Computed values

CeCu2F8Tl (space group I422) was studied in r2SCAN+U, where its formation energy relative to the convex hull equals 39 meV/atom and its ρ_calc equals 5.65 g/cm3.